Q: What does r²SCAN give for Ca5SnS6 in C2/m?
A: The shear modulus is 38.9 GPa, the Young's modulus is 96.3 GPa, the Poisson ratio is 0.24, the density is 3.01 g/cm³, the hydrostatic bulk modulus is 60.8 GPa and the universal anisotropy index is 0.46.

Q: What does r²SCAN give for CaB<sub>2</sub>C<sub>16</sub> in Cm, #8?
A: The net moment is 0.0 μB/atom.

Task: estimate the r²SCAN result for Ti<sub>2</sub>Fe<sub>3</sub>Ga in P6<sub>3</sub>/mmc, #194.
Answer: elastic constant (C11) 306 GPa, elastic constant (C12) 84.5 GPa, elastic constant (C13) 56.6 GPa, elastic constant (C33) 270 GPa and elastic constant (C44) 55.5 GPa

Q: What does r2SCAN+rVV10 give for C<sub>8</sub>H<sub>20</sub>Cl<sub>4</sub>O<sub>6</sub>Tc in Fdd2, #43?
A: The hole mass (along c) is 5.2 m_e and the hole mass (along a) is 25 m_e.